Q: What does DFT (LDA) give for a nickel atom occupying an iridium lattice site (NiIr) in calcium manganese iridium germanide CaMnIrGe₂ [I4̄m2] (dopant: Ni, 20%)?
A: The DOS within ~0.4 eV of E_F is 0.622 states/eV per atom, the spin polarization near the Fermi level is -28.85 %, the net spin magnetic moment per cell is 11.71 μ_B and the maximum spin magnetic moment on a single atom is 2.386 μ_B.

Q: What does DFT-r2SCAN give for BaZn₂In₂ intermetallic [I4/mmm]?
A: The ε_2 at 0.5 eV excluding the intraband (Drude) term is 31, the ε_2 at 0.75 eV excluding the intraband (Drude) term is 22, the ε_2 at 1 eV excluding the intraband (Drude) term is 19, the ε_2 at 1.25 eV excluding the intraband (Drude) term is 19, the ε_2 at 1.5 eV excluding the intraband (Drude) term is 18 and the ε_2 at 2 eV excluding the intraband (Drude) term is 21.